DFT results

According to CHGNet 0.3.0 (machine-learned potential), orthorhombic Fe2 O1 Sb1 (space group Imma) has a cell volume (Z = 4) of 287.5 Å³.
According to r²SCAN+rVV10, monoclinic Br3 Cd2 Cl5 Cs4 (space group Pm) has a unit cell volume of 511.1 Å³, a number of atoms in the cell of 14 and a volume per atom of 36.51 Å³.
According to HSE06, cubic barium aluminum tantalum oxide (Ba2AlTaO6) (space group Fm-3m) has a volume of the conventional unit cell of 503.7 Å³ and a number of formula units Z of 4.
At the r²SCAN level, rhombohedral C4 Mg1 N4 Se4 Zn1 (space group R3) shows a unit-cell volume (hexagonal axes) of 943.7 Å³ and a number of formula units Z of 3.
According to r²SCAN+D3(BJ), trigonal lithium indium sulfide (LiInS2) (space group P3m1) has a cell volume of 89.55 Å³ and a number of formula units Z of 1.
At the HSE06 level, orthorhombic SrScZn4 intermetallic (space group Pmmm) shows a conventional cell volume (Z = 1) of 124.8 Å³.
At the EAM (force field) level, hexagonal CoPd intermetallic (space group P-6m2) shows a unit cell volume of 26.38 Å³ and a number of atoms in the cell of 2.
At the r²SCAN level, orthorhombic As1 Ga1 Se1 (space group Pnma) shows a cell volume (Z = 4) of 311.5 Å³.
According to r²SCAN, zinc-blende GaN has a unit cell volume (8 atoms) of 91.54 Å³ and a volume per atom of 11.44 Å³.
According to r²SCAN, Pd2InBi2 (space group I4/mmm) has a cell volume of 222.3 Å³ and a number of formula units Z of 2.
According to PBEsol, orthorhombic ZrRhPdCu intermetallic (space group Pmmm) has a unit cell volume of 59.03 Å³, a number of formula units Z of 1 and a volume per atom of 14.76 Å³.
At the LDA level, Sn4C3Ge (space group P3m1) shows a cell volume of 141.8 Å³ and a number of formula units Z of 1.
According to r²SCAN, orthorhombic barium cobalt silicide (BaCoSi2) (space group Cmcm) has a unit cell volume (Z = 4) of 332.5 Å³.
At the PET-OMat-S (machine-learned potential) level, tetragonal Gd2Pd2In intermetallic (space group P4/mbm) shows a volume of the unit cell of 230.2 Å³, a number of formula units Z of 2 and a volume per atom of 23.02 Å³.
According to r²SCAN, hexagonal Fe3GaSn2 intermetallic (space group P6/mmm) has a volume of the unit cell of 102.9 Å³ and a number of formula units Z of 1.
At the r²SCAN level, tetragonal strontium zinc tungsten oxide (Sr2ZnWO6) (space group I4/m) shows a unit cell volume of 249.6 Å³ and a number of formula units Z of 2.